With r²SCAN+U+rVV10, we obtain for PbFeU6O16 (lead iron uranium oxide) (space group Fm-3m, #225) an energy of formation of -3.23 eV/atom. Calculations on CsBeAs (cesium beryllium arsenide) (space group P63/mmc, #194) with DFT-r2SCAN yield an energy of formation of -0.46 eV/atom. With revPBE, we obtain for NiCuAl2 intermetallic (space group P4/mmm, #123) an energy of formation of -0.46 eV/atom. With r²SCANh, we obtain for KUVO6 (potassium uranium vanadium oxide) (space group Cmme, #67) an energy of formation of -2.92 eV/atom. With DFT-r2SCAN, we obtain for Cu5Pd2O8 (copper palladium oxide) (space group C2/m, #12) an energy of formation of -0.64 eV/atom. Calculations on Al2VO4(PO4) (space group C2, #5) with DFT-HSE06 yield an energy of formation of -2.75 eV/atom. With DFT-r2SCAN, we obtain for SrBi2Po4 (space group R-3m, #166) an energy of formation of -0.58 eV/atom. With DFT-PBE, we obtain for Ta7V2O9 (tantalum vanadium oxide) (space group C2, #5) an energy of formation of -1.97 eV/atom. With r²SCAN+rVV10, we obtain for sodium orthothiosilicate (space group P-43m, #215) an energy of formation of -0.97 eV/atom. With rev-vdW-DF2, we obtain for α-sodium antimony disulfide an energy of formation of -0.74 eV/atom. With DFT-PBE, we obtain for HfVGe (hafnium vanadium germanide) (space group I4/mmm, #139) an energy of formation of -0.60 eV/atom. With DFT-HSE06, we obtain for MgZnO2 (magnesium zinc oxide) (space group P-6m2, #187) an energy of formation of -2.12 eV/atom.